Mg₂IrIn₃ (P6₃/mmc, No. 194) was studied in r2SCAN, where its Ir-5d N(EF) per eV per Ir atom equals 0.57, its In-5s N(EF) per eV per In atom equals 0.066 and its In-5p N(EF) per eV per In atom equals 0.42.
Within r2SCAN+rVV10, Ag2ZnGeTe4 (I-42m) is found to have an Ag-4d N(EF) per eV per Ag atom of 0.015, a Zn-3d N(EF) per eV per Zn atom of 0.001, a Ge-4s N(EF) per eV per Ge atom of 0.011, a Ge-4p N(EF) per eV per Ge atom of 0.001, a Te-5s N(EF) per eV per Te atom of 0.001 and a Te-5p N(EF) per eV per Te atom of 0.044.